DFT results

formula & space group & system & functional & remark & result & experimental value \\
\hline
Y₄GeTe₄ & #12 & F substitutional on Te, site 4i at 0.4 0 0.6, in the growth that favours it most & r²SCAN+rVV10 with HSE06 band edges & - & formation energy with Fermi level in mid gap 0.92 eV & - \\
BaMgZn2Br8 & P-3 & - & r²SCAN+rVV10 shifted to the HSE06 gap & - & refractive index at long wavelengths 1.91; electronic permittivity 3.65; refractive index at 589 nm 1.95; birefringence at long wavelengths 0.019; birefringence at 589 nm 0.022; Abbe number 30 & - \\
LaOBr & P4/nmm & - & GGA-PBE & it relaxed far from the starting structure & lattice constant a 4.087 Å; lattice constant c 8.871 Å & a = 4.159 Å (PbFCl type) \\
powellite (calcium molybdate) & - & - & PET-OMat, Reuss's bound at 300 K, on a structure that the potential relaxed and DFT didn't & - & bulk modulus 68 GPa & bulk modulus = 80.5 GPa (single crystal, 298 K, Reuss value from single-crystal elastic constants) \\
Ru₄O₃F₉ & #1 & - & HSE & - & computed band gap 1.35 eV & - \\
Sr2RhIr3Si4 & P-4m2 & - & r²SCAN & - & plasma frequency 4.03 eV; rms Fermi velocity 5.13 ×10⁵ m/s; resistivity times mean free path 16.4 ×10⁻¹⁶ Ω m²; lowest plasma frequency 1.97 eV; highest plasma frequency 4.74 eV; resistivity times mean free path along best axis 12.0 ×10⁻¹⁶ Ω m² & - \\
Sr₃Ru₂O₇ (bilayer strontium ruthenate) & #68 & - & r²SCAN & - & log moment slope with log volume 0.07 & - \\
alpha-quartz silica & #154 & S substitutional on O complexed with a N substitutional on O & HSE & the host may rearrange around N_O–S_O(+2) & transition level above valence band (+2/+1) 1.16 eV; transition level below conduction band (+2/+1) 6.63 eV & - \\
fluorite calcium fluoride & - & Mg substitutional on Ca & r²SCAN with HSE06 band edges & further charges may be stable & transition level above valence band (0/-2) 9.23 eV; transition level below conduction band (0/-2) 0.22 eV & - \\
Nb₂NiRh & #123 & - & r²SCAN & - & unscreened plasma energy of free electrons 6.54 eV; least unscreened plasma energy over polarisations 6.46 eV; lowest plasmon 13.47 eV; plasmonic quality −ε1/ε2 at 633 nm 0.39; sunlight absorbed by an opaque piece 32 %; daylight through a 10 nm film 17 % & - \\
Cu₂ZnSiSeS₃ & #8 & (010) slab & r²SCAN & - & surface energy 0.61 J/m2 & - \\
CdSiAsP & #122 & random substitutional alloy & HSE & - & computed band gap with spin-orbit coupling 1.81 eV & - \\